| compound | symmetry | theory | remark | result |
|---|---|---|---|---|
| Hf2CoNi3Si4 | Cm, No. 8 | PET-OMat-S (machine-learned potential) | - | cell volume 269.9 Å³; number of formula units Z 2 |
| LiSmS2 | R-3m, No. 166 | vdW-DF-cx | - | cell volume (hexagonal axes) 504.2 Å³; number of atoms in the cell 24; volume per atom 21.01 Å³ |
| MnIn | P4/mmm, No. 123 | r²SCAN | doubtful | cell volume 37.14 Å³; number of formula units Z 1 |
| TiMoSi4 | F222, No. 22 | GGA-PBE | - | cell volume 333.7 Å³; number of atoms in the cell 24; volume per atom 13.90 Å³ |
| IrCuB | Fdd2, No. 43 | GGA-PBEsol | - | cell volume 551.5 Å³; number of formula units Z 16 |
| SrCa2SnO | P4/mmm, No. 123 | SCAN+rVV10 | - | cell volume 118.9 Å³; number of atoms in the cell 5 |
| B13N2 | R-3m | MACE-MPA-0 (machine-learned potential) | - | cell volume (hexagonal axes, 45 atoms) 318.7 Å³ |
| fcc Cu | - | r²SCAN | - | cell volume (4 atoms) 45.88 Å³ |
| InLiO | P4/mmm | SevenNet-l3i5 (machine-learned potential) | - | cell volume (3 atoms) 40.37 Å³ |
| Pb2SiN4 | I-42d, No. 122 | PET-MAD-S 1.6 (machine-learned potential) | - | cell volume (Z = 4) 394.3 Å³ |
| K2AgYb3S6 | C2/m, No. 12 | HSE | - | cell volume 584.1 Å³; number of atoms in the cell 24 |
| Nb4C3S | R-3m, No. 166 | r²SCAN | - | cell volume (hexagonal axes) 300.2 Å³; number of atoms in the cell 24 |